Simulation summary

DFT-r2SCAN run on BaMnAs2 (barium manganese arsenide) [Imm2] finished: total magnetic moment per atom = 0.0 μB/atom
DFT-r2SCAN run on K2IrH6 (potassium iridium hydride) [Fm-3m] (remark: the magnetic order is undecided) finished: total magnetic moment per atom = 0.1 μB/atom
DFT-r2SCAN run on CsV(SO4)2 [P-3] finished: total magnetic moment per atom = 0.2 μB/atom
r2SCAN+U run on Li2MnSiO4 [P1] finished: total magnetic moment per atom = 0.0 μB/atom